DFT results

Formula  Space group  Method  Result
Ca₂Ta₂O₇ (calcium tantalum oxide)  P2₁, monoclinic  r²SCAN  n(Ta 5d) per atom summed over filled states 2.4; centroid of the occupied Ta 5d PDOS (E_VBM = 0) -3.45 eV; n(O 2p) per atom summed over filled states 5.0; centroid of the occupied O 2p PDOS (E_VBM = 0) -2.03 eV
V2FeGa  F-43m  r²SCAN  n(Ga 4p) per atom summed over filled states 2.8; centroid of the occupied Ga 4p PDOS (EF = 0) -3.34 eV
FrGdMnSe₃ (francium gadolinium manganese selenide)  Cmcm, orthorhombic  r2SCAN+rVV10  n(Gd 5d) per atom summed over filled states 1.9; n(Gd 4f) per atom summed over filled states 7.1; centroid of the occupied Gd 4f PDOS (E_VBM = 0) -4.50 eV; n(Mn 3d) per atom summed over filled states 5.4; centroid of the occupied Mn 3d PDOS (E_VBM = 0) -2.48 eV; n(Se 4p) per atom summed over filled states 4.9
intermetallic CuSn₄  P4/mmm, tetragonal  r²SCAN  n(Cu 3d) per atom summed over filled states 9.7; centroid of the occupied Cu 3d PDOS (EF = 0) -3.67 eV; n(Sn 5s) per atom summed over filled states 1.5; centroid of the occupied Sn 5s PDOS (EF = 0) -7.14 eV; n(Sn 5p) per atom summed over filled states 2.5; centroid of the occupied Sn 5p PDOS (EF = 0) -3.35 eV
Ti2PdAu  P4/mmm  r²SCAN  n(Ti 3d) per atom summed over filled states 2.9; centroid of the occupied Ti 3d PDOS (EF = 0) -1.71 eV; n(Pd 4d) per atom summed over filled states 9.2; centroid of the occupied Pd 4d PDOS (EF = 0) -3.63 eV; n(Au 5d) per atom summed over filled states 9.5; centroid of the occupied Au 5d PDOS (EF = 0) -5.55 eV
ScCuAg  P4/nmm  r²SCAN  n(Sc 3d) per atom summed over filled states 2.0; centroid of the occupied Sc 3d PDOS (EF = 0) -2.00 eV; n(Cu 3d) per atom summed over filled states 9.7; centroid of the occupied Cu 3d PDOS (EF = 0) -3.22 eV; n(Ag 4d) per atom summed over filled states 9.8; centroid of the occupied Ag 4d PDOS (EF = 0) -5.29 eV
Sr₂Ti₂Sb₂OF₂  I4/mmm, tetragonal  r²SCAN  n(O 2p) per atom summed over filled states 4.9; centroid of the occupied O 2p PDOS (EF = 0) -6.12 eV; n(F 2p) per atom summed over filled states 5.8; centroid of the occupied F 2p PDOS (EF = 0) -6.79 eV
YbAg2  I4/mmm  r²SCAN  n(Yb 5d) per atom summed over filled states 2.1; centroid of the occupied Yb 5d PDOS (EF = 0) -2.45 eV; n(Yb 4f) per atom summed over filled states 13.7; centroid of the occupied Yb 4f PDOS (EF = 0) -0.42 eV; n(Ag 4d) per atom summed over filled states 9.8; centroid of the occupied Ag 4d PDOS (EF = 0) -4.99 eV
Li₂NpPuN₄ (lithium neptunium plutonium nitride)  I4̄m2, tetragonal  r²SCAN  n(Pu 5f) per atom summed over filled states 4.9; centroid of the occupied Pu 5f PDOS (E_VBM = 0) -1.68 eV; n(N 2p) per atom summed over filled states 3.8; centroid of the occupied N 2p PDOS (E_VBM = 0) -2.95 eV
InGa7O12  P-1  r²SCAN  n(In 5s) per atom summed over filled states 0.5; centroid of the occupied In 5s PDOS (E_VBM = 0) -4.77 eV; n(In 5p) per atom summed over filled states 0.7; centroid of the occupied In 5p PDOS (E_VBM = 0) -3.04 eV; n(Ga 4s) per atom summed over filled states 0.5; centroid of the occupied Ga 4s PDOS (E_VBM = 0) -5.60 eV
Y4Sn3  I-43d  r²SCAN  n(Y 4d) per atom summed over filled states 2.0; centroid of the occupied Y 4d PDOS (EF = 0) -2.16 eV; n(Sn 5s) per atom summed over filled states 1.4; centroid of the occupied Sn 5s PDOS (EF = 0) -7.52 eV; n(Sn 5p) per atom summed over filled states 3.2; centroid of the occupied Sn 5p PDOS (EF = 0) -2.12 eV
Sr₂La₃NpN₆ (strontium lanthanum neptunium nitride)  C2/m, monoclinic  r²SCAN  n(La 5d) per atom summed over filled states 1.5; centroid of the occupied La 5d PDOS (E_VBM = 0) -2.28 eV; n(La 4f) per atom summed over filled states 0.2; centroid of the occupied La 4f PDOS (E_VBM = 0) -1.78 eV; n(Np 6d) per atom summed over filled states 1.9; centroid of the occupied Np 6d PDOS (E_VBM = 0) -2.61 eV
intermetallic Ti₂FeAl₂  I4₁/amd, tetragonal  r²SCAN  n(Ti 3d) per atom summed over filled states 2.9; centroid of the occupied Ti 3d PDOS (EF = 0) -1.64 eV; n(Fe 3d) per atom summed over filled states 7.0; centroid of the occupied Fe 3d PDOS (EF = 0) -1.65 eV; n(Al 3p) per atom summed over filled states 2.5; centroid of the occupied Al 3p PDOS (EF = 0) -2.63 eV
Cs2HgZn2Cl6  P-1  r2SCAN+rVV10  n(Cs 5p) per atom summed over filled states 6.0; centroid of the occupied Cs 5p PDOS (E_VBM = 0) -6.82 eV; n(Hg 5d) per atom summed over filled states 10; centroid of the occupied Hg 5d PDOS (E_VBM = 0) -3.89 eV; n(Zn 3d) per atom summed over filled states 10; centroid of the occupied Zn 3d PDOS (E_VBM = 0) -5.65 eV
WTeO₆  R3̄, rhombohedral  r²SCAN  n(W 5d) per atom summed over filled states 3.0; centroid of the occupied W 5d PDOS (E_VBM = 0) -4.36 eV; n(Te 5s) per atom summed over filled states 0.6; centroid of the occupied Te 5s PDOS (E_VBM = 0) -9.97 eV; n(Te 5p) per atom summed over filled states 1.1; centroid of the occupied Te 5p PDOS (E_VBM = 0) -6.00 eV
Fe₂NiB₂ (iron nickel boride)  P4/mbm, tetragonal  r²SCAN  n(Fe 3d) per atom summed over filled states 6.7; centroid of the occupied Fe 3d PDOS (EF = 0) -3.08 eV; n(Ni 3d) per atom summed over filled states 8.7; centroid of the occupied Ni 3d PDOS (EF = 0) -2.66 eV; n(B 2p) per atom summed over filled states 2.8; centroid of the occupied B 2p PDOS (EF = 0) -5.07 eV
MnRhTaO6  P42nm  r2SCAN+U  n(O 2p) per atom summed over filled states 4.9; centroid of the occupied O 2p PDOS (E_VBM = 0) -4.18 eV
Ba₃Al₂Ge₂ (barium aluminum germanide)  C2/m, monoclinic  r²SCAN  n(Ge 4p) per atom summed over filled states 3.6; centroid of the occupied Ge 4p PDOS (EF = 0) -1.75 eV
Ti₈VGe₂ (titanium vanadium germanide)  C2/m, monoclinic  r²SCAN  n(Ge 4p) per atom summed over filled states 3.3; centroid of the occupied Ge 4p PDOS (EF = 0) -3.01 eV
Ba₃O₂(AsO₄)  Cmc2₁, orthorhombic  r²SCAN  n(Ba 5p) per atom summed over filled states 5.9; centroid of the occupied Ba 5p PDOS (E_VBM = 0) -10.59 eV; n(As 4s) per atom summed over filled states 0.5; centroid of the occupied As 4s PDOS (E_VBM = 0) -8.20 eV; n(As 4p) per atom summed over filled states 1.2; centroid of the occupied As 4p PDOS (E_VBM = 0) -4.81 eV
La₃NBr₆  Pbca, orthorhombic  r2SCAN+rVV10  n(Br 4p) per atom summed over filled states 5.3; centroid of the occupied Br 4p PDOS (E_VBM = 0) -2.05 eV
intermetallic NiRh₂Ir  P4mm, tetragonal  r²SCAN  n(Ni 3d) per atom summed over filled states 8.7; centroid of the occupied Ni 3d PDOS (EF = 0) -2.04 eV; n(Rh 4d) per atom summed over filled states 8.2; centroid of the occupied Rh 4d PDOS (EF = 0) -3.09 eV; n(Ir 5d) per atom summed over filled states 7.9; centroid of the occupied Ir 5d PDOS (EF = 0) -3.74 eV
HfTa₂Si (hafnium tantalum silicide)  Cmcm, orthorhombic  r²SCAN  n(Hf 5d) per atom summed over filled states 3.1; centroid of the occupied Hf 5d PDOS (EF = 0) -1.86 eV; n(Ta 5d) per atom summed over filled states 4.0; centroid of the occupied Ta 5d PDOS (EF = 0) -2.00 eV; n(Si 3p) per atom summed over filled states 3.0; centroid of the occupied Si 3p PDOS (EF = 0) -3.50 eV
TiSnO₄ (titanium tin oxide)  I4̄m2, tetragonal  r²SCAN  n(Ti 3d) per atom summed over filled states 1.9; centroid of the occupied Ti 3d PDOS (E_VBM = 0) -2.89 eV; n(Sn 5s) per atom summed over filled states 0.6; centroid of the occupied Sn 5s PDOS (E_VBM = 0) -6.33 eV; n(Sn 5p) per atom summed over filled states 0.8; centroid of the occupied Sn 5p PDOS (E_VBM = 0) -3.92 eV